| crystal | space group | functional | result |
|---|---|---|---|
| Sc3Fe7Al2 | No. 166 | r2SCAN + SOC | m_orb(Al) for M ∥ c 0.001 μ_B |
| TaCrAl | Imma | r2SCAN + SOC | m_orb(Cr) for M ∥ c -0.054 μ_B; m_orb(Cr) for M ∥ a -0.049 μ_B |
| CrPdAs | No. 189 | r2SCAN + SOC | m_orb(Pd) for M ∥ c 0.006 μ_B; m_orb(Pd) for M ∥ a 0.014 μ_B |
| TaFe2Pd8 | No. 12 | r2SCAN + SOC | orbital magnetic moment of tantalum with spins along the b axis -0.016 μ_B |
| Zr2Fe2Ni5 | C2/m | r2SCAN + SOC | Zr orbital moment for magnetization along [0.40 0 1] -0.005 μ_B; Fe orbital moment for magnetization along [0.40 0 1] 0.055 μ_B |